Task: estimate the r2SCAN result for Ba4CaCuSi8B4O28 (#42).
Answer: unit cell volume 2425 Å³, number of formula units Z 4 and volume per atom 13.18 Å³